First-principles data

Task: estimate the PBEsol result for Au9Mg2 [#12].
Answer: ΔE_f -0.31 eV atom⁻¹

Task: estimate the r²SCAN result for BaGeIrMg2 [#123].
Answer: ΔE_f -0.43 eV atom⁻¹

Task: estimate the PBEsol result for Au4Li [#71].
Answer: ΔE_f -0.24 eV atom⁻¹

Task: estimate the r²SCAN result for Ag2Br4HgZn [#121].
Answer: ΔE_f -0.52 eV atom⁻¹

Q: What does PET-OMAD-S (machine-learned potential) give for Ag2Si [#129]?
A: The ΔE_f is 0.21 eV atom⁻¹.

Q: What does r2SCAN+rVV10 give for C8H8Br2O6 [#14]?
A: The ΔE_f is -0.58 eV atom⁻¹.

Q: What does r²SCAN give for Li3O8Sc5 [#166]?
A: The ΔE_f is -3.18 eV atom⁻¹.

Q: What does r²SCAN give for N4NbZr3 [#221]?
A: The ΔE_f is -1.73 eV atom⁻¹.

Q: What does r²SCAN give for LaScHfO5 [P21/c]?
A: The ΔE_f is -3.74 eV atom⁻¹.

Task: estimate the PET-MAD-S 1.6+D3(BJ) (machine-learned potential) result for Rb2MgIBr3 [Immm].
Answer: ΔE_f -1.95 eV atom⁻¹

Task: estimate the r2SCAN+rVV10 result for BeF2H6N2 [#14].
Answer: ΔE_f -1.28 eV atom⁻¹

Q: What does r²SCAN give for CdCu2GeS4 [#121]?
A: The ΔE_f is -0.53 eV atom⁻¹.

Task: estimate the r²SCAN result for Ni4P4VZr4 [#87].
Answer: ΔE_f -1.10 eV atom⁻¹

Task: estimate the r²SCAN result for Ir7Y2 [#166].
Answer: ΔE_f -0.55 eV atom⁻¹

Task: estimate the PBEsol result for CsS2Y [#194].
Answer: ΔE_f -1.92 eV atom⁻¹

Task: estimate the r²SCAN result for Fe3LaSi2 [#191].
Answer: ΔE_f -0.30 eV atom⁻¹